Simulation summary

At the r2SCAN+rVV10 with HSE06 band edges level, I4/mcm Mo5Ge3(110) on Pnma Sn2S3(001) (remark: this method failed a lab check: a barrier's change between two metals on one substrate) shows an electron barrier of 0.75 eV and a hole barrier of 0.47 eV.
According to r2SCAN+rVV10 with HSE06 band edges, the tantalum diselenide/single-layer zirconium diselenide contact (remark: this method failed a lab check: a barrier's change between two contacts, against spectra) has an electron barrier of 0.620 eV and a hole barrier of 0.422 eV.
According to r2SCAN+rVV10 with HSE06 band edges, CuAu(101) on HfO2(101) (tetragonal zirconia structure) has an electron barrier of 2.46 eV.
According to r2SCAN with HSE06 band edges, Rh2Sn/InGaP2(110) (remark: this method failed its lab check) has an electron barrier of 0.89 eV and a hole barrier of 0.85 eV.
At the r2SCAN+rVV10 with HSE06 band edges level, a P6422 tantalum disilicide (0001) contact to P-1 magnesium pyrovanadate (001) (remark: this method failed a lab check: a barrier's change between two metals on one substrate) shows an electron barrier of 0.41 eV and a hole barrier of 3.81 eV.
At the r2SCAN with HSE06 band edges level, nickel monophosphide/Ga2AsSb(001) (remark: this method failed its lab check) shows an electron barrier of 0.21 eV and a hole barrier of 0.20 eV.
At the r2SCAN with HSE06 band edges level, dimolybdenum boride/AlGaSb2(001) (remark: this method failed its lab check) shows an electron barrier of 0.44 eV and a hole barrier of 0.41 eV.
According to r2SCAN+rVV10 with HSE06 band edges, a film of calcium(111) on yttrium disilicate (111) has an electron barrier of 0.80 eV.
At the r2SCAN with HSE06 band edges level, europium/Cd2SeTe(001) (remark: this method failed a lab check: a barrier's change between two contacts on one III–V crystal; this method failed a lab check: a barrier's change between two nitrides or other such compounds on Si or Ge) shows an electron barrier of -0.53 eV and a hole barrier of 1.63 eV.
At the r2SCAN with hybrid band edges level, amorphous Ta2O5 on Si3Ge (remark: a learned potential made the glass; this method failed its lab check) shows an electron barrier of 0.82 eV and a hole barrier of 3.944 eV.
According to HSE06 hybrid DFT, substitutional Be on the Ga site at the Au(001)/GaAs(001) interface (1.56×10¹⁴/cm²) (remark: a nearly equal site gives another shift; an idealized interface; the same calculation in r2SCAN failed its lab check on Si and Ge) has an electron barrier of 1.19 eV and a hole barrier of 0.16 eV.
According to r2SCAN with HSE06 band edges, lanthanum disilicide/gallium arsenide (100) (remark: this method failed a lab check: a barrier's change between two contacts on one III–V crystal; this method failed a lab check: a barrier's change between two nitrides or other such compounds on Si or Ge) has an electron barrier of 0.240 eV and a hole barrier of 0.986 eV.